LiZn4Sb3 (space group R-3m) / DFT-PBE / total spin moment: 0.00 μB per formula unit
Ba16 O48 Si1 Ti3 Zr12 (space group No. 107) / r2SCANh / net magnetic moment: 0.00 μB/formula unit